Calculations on SrGa2O4 (space group Ama2) with r²SCAN (remark: has imaginary modes) yield an electronic permittivity of 3.15, a refractive index of 1.77, a birefringence of 0.032, a reflectance below the gap of 0.078, an electronic polarisability of 10.2 Å³ per formula unit and a highest polar longitudinal frequency of 793 cm-1.
Calculations on AgV4O10 (space group P1) with HSE yield an electronic permittivity of 5.22, a refractive index of 2.29, a birefringence of 0.465, a reflectance below the gap of 0.153 and an electronic polarisability of 26.2 Å³ per formula unit.
Calculations on Bi4MnSe7 (space group C2/m, No. 12) with r2SCAN+rVV10 and PBEsol+U (remark: has imaginary modes) yield an electronic permittivity of 17.9, a refractive index of 4.23, a birefringence of 0.692, a reflectance below the gap of 0.381, an electronic polarisability of 66.7 Å³ per formula unit and a highest polar longitudinal frequency of 229 cm-1.
With r2SCAN and r2SCAN+rVV10, we obtain for MgSnAsP (space group I212121, No. 24) an electronic permittivity of 8.83, an ionic permittivity of 2.44, a refractive index of 2.97, a birefringence of 0.108, a reflectance below the gap of 0.246 and an electronic polarisability of 18.0 Å³ per formula unit.
With HSE, we obtain for Sr4CaO5 (space group I4/m, No. 87) an electronic permittivity of 3.37, a refractive index of 1.83, a birefringence of 0.000, a reflectance below the gap of 0.087 and an electronic polarisability of 17.4 Å³ per formula unit.
Calculations on alpha-Ca(BH4)2 (space group Fddd) with r²SCAN (remark: has imaginary modes) yield an electronic permittivity of 2.64, an ionic permittivity of 2.94, a refractive index of 1.63, a birefringence of 0.040, a reflectance below the gap of 0.057 and an electronic polarisability of 8.81 Å³ per formula unit.
With r2SCAN and r2SCAN+rVV10, we obtain for CdSb2 (space group I4122) an electronic permittivity of 18.4, an ionic permittivity of 8.08, a refractive index of 4.29, a birefringence of 0.179, a reflectance below the gap of 0.387 and an electronic polarisability of 19.2 Å³ per formula unit.
With r²SCAN, we obtain for Ba2As2TeO9 (space group P-1) an electronic permittivity of 3.26, an ionic permittivity of 8.89, a refractive index of 1.80, a birefringence of 0.128, a reflectance below the gap of 0.082 and an electronic polarisability of 23.7 Å³ per formula unit.